[PBEsol, harmonic] OsMnGdH6 (F-43m, #216), element: H: lowest Γ-point optical phonon frequency (PBEsol, negative if imaginary) = 70 cm⁻¹, highest Γ-point phonon frequency without LO-TO splitting (PBEsol) = 1890 cm⁻¹, lowest cell-doubling zone-boundary phonon frequency from PBEsol (imaginary frequencies given as negative) = 24 cm⁻¹, PBEsol minimum phonon frequency ω_min (negative if imaginary, otherwise set to 0) = 0 cm⁻¹, maximum phonon frequency (PBEsol) = 1890 cm⁻¹, average phonon frequency (PBEsol) = 701 cm⁻¹
[PBEsol, harmonic] ZnSm2Ge2 (P4/mbm, #127), element: Zn: lowest Γ-point optical phonon frequency (PBEsol, negative if imaginary) = 38 cm⁻¹, highest Γ-point phonon frequency without LO-TO splitting (PBEsol) = 238 cm⁻¹, lowest cell-doubling zone-boundary phonon frequency from PBEsol (imaginary frequencies given as negative) = 37 cm⁻¹, PBEsol minimum phonon frequency ω_min (negative if imaginary, otherwise set to 0) = 0 cm⁻¹, maximum phonon frequency (PBEsol) = 238 cm⁻¹, average phonon frequency (PBEsol) = 126 cm⁻¹